Calculated properties

- Al3ZnY2 (P3m1, #156): PBEsol N(E) within ~0.2 eV of EF 0.430 states/eV per atom, Hill-averaged shear modulus GH 62.02 GPa, Young's modulus (Voigt–Reuss–Hill average) 147.4 GPa, single-crystal elastic constant C11 168.1 GPa, single-crystal elastic constant C12 42.16 GPa, single-crystal elastic constant C13 47.23 GPa
- Ag9PtPd2 (P4/mmm, #123): r2SCAN formation energy per atom -0.05 eV atom⁻¹
- Sr3CaGa2 (Immm): r2SCAN μ_0M_s 0.014 T, spin polarization P at the Fermi energy 48 %
- GaInMg2Sr (I4mm, #107): r2SCAN DOS(EF) 0.46 per eV per atom